Calculated properties

Q: What does DFT (PBEsol) give for the W-Ti compound W₃Ti₂ (space group C2/m, no. 12)?
A: The conventional cell volume is 156.3 Å³ and the number of formula units Z is 2.

Task: estimate the B3PW91 result for LuSF (space group P4/nmm, no. 129).
Answer: conventional cell volume (6 atoms) 93.38 Å³

Task: estimate the PET-MAD-S 1.6 (machine-learned potential) result for the Y-Pt-Ag compound YPt₄Ag (space group F4̄3m, no. 216).
Answer: conventional cell volume (24 atoms) 428.7 Å³ and volume per atom 17.86 Å³

Task: estimate the r2SCAN+rVV10 result for Ca2SnS4 (space group C2/m).
Answer: conventional cell volume (14 atoms) 335.4 Å³ and volume per atom 23.96 Å³

Task: estimate the MACE-MPA-0 (machine-learned potential) result for the Zr-Pd-Ag compound Zr₄PdAg (space group Cmmm, no. 65).
Answer: conventional cell volume (Z = 2) 248.9 Å³

Task: estimate the SevenNet-l3i5 (machine-learned potential) result for rubidium lanthanum indium chloride (RbLaIn₂Cl₆) (space group R3, no. 146).
Answer: conventional cell volume (hexagonal axes, 30 atoms) 1221 Å³

Q: What does DFT (LDA) give for the Co-Au-Sn compound CoAu₃Sn₄ (space group P3̄m1, no. 164)?
A: The conventional cell volume (8 atoms) is 160.6 Å³ and the volume per atom is 20.08 Å³.

Q: What does MACE-MPA-0 (machine-learned potential) give for YPtSiGe (space group Cmcm, no. 63)?
A: The conventional cell volume (Z = 4) is 307.9 Å³.

Task: estimate the PET-OMat-S (machine-learned potential) result for LiVF3 (space group R3c).
Answer: conventional cell volume (hexagonal axes) 347.0 Å³ and number of atoms in the cell 30

Task: estimate the r2SCAN+D4 result for InGa₃PAs₃ (space group R3m, no. 160).
Answer: conventional cell volume (hexagonal axes) 557.3 Å³ and number of formula units Z 3

Task: estimate the DFT (PBEsol) result for the Rh-Pt compound RhPt (space group P4/mmm, no. 123).
Answer: conventional cell volume (Z = 1) 28.48 Å³

Q: What does DFT (PBE) give for rock-salt AgBr?
A: The conventional cell volume is 199.0 Å³ and the number of formula units Z is 4.